Simulation summary

K2TiS3 (No. 15), electron transport / r²SCAN + spin-orbit coupling / Seebeck coefficient at 600 K and a carrier concentration of 1e+18 cm⁻³: -694 μV/K / Seebeck coefficient at 600 K and a carrier concentration of 1e+19 cm⁻³: -496 μV/K / Seebeck coefficient at 600 K and a carrier concentration of 1e+20 cm⁻³: -298 μV/K / Seebeck coefficient at 600 K and a carrier concentration of 1e+21 cm⁻³: -91 μV/K
Ti2Co2IrPtAl2 (P-4m2) / r²SCAN / theoretical E_g^SOC: 0.00 eV
RbK3Pt2As2 (Pm) / r²SCAN+rVV10 / site-projected magnetic moment of Pt: 0.14 Bohr magnetons
MgGaSn4 (No. 14) / r²SCAN / Ga 4s contribution to N(E_F) in states per eV per Ga atom: 0.11 / Ga 4p contribution to N(E_F) in states per eV per Ga atom: 0.32 / Sn 5s contribution to N(E_F) in states per eV per Sn atom: 0.074 / Sn 5p contribution to N(E_F) in states per eV per Sn atom: 0.41
A15 Ta3Sn / r²SCAN (remark: without LO-TO splitting) / maximum zone-center phonon frequency (no LO-TO splitting): 199 1/cm
Mn3Pd4In (No. 139), at 8 gigapascals / GGA-PBEsol (remark: not the ground state) / net magnetic moment μ: 1.58 Bohr magnetons per atom
Ni4BeZn3 (P4/mmm) / r²SCAN / electron Drude lifetime τ_D at T = 300 K from r2SCAN, with spin–orbit correction if any: 29.3 fs / phonon-limited resistivity at 77 K from the Ziman formula (r2SCAN, including any spin-orbit correction): 0.62 micro-ohm cm / Drude plasma energy at the r2SCAN level, with any correction for the spin-orbit interaction: 6.03 eV / relative increase in electron-phonon resistivity with temperature at 300 K in r²SCAN (spin-orbit correction included, if any): 0.380 % per K / maximum-to-minimum directional resistivity ratio from r2SCAN with any spin-orbit coupling correction: 1.48 / electrical resistivity due to phonon scattering at 300 K in the direction of highest conductivity (r²SCAN plus any spin-orbit coupling correction): 3.60 micro-ohm cm
rock salt MgO, defect pair of a substitutional Li impurity at the Mg site and a substitutional Na impurity at the Mg site / HSE06 / defect magnetic moment μ in the q = 0 state: 2 Bohr magnetons / defect magnetic moment μ in the q = -1 state: 1 Bohr magnetons / defect magnetic moment μ in the q = -2 state: 0 Bohr magnetons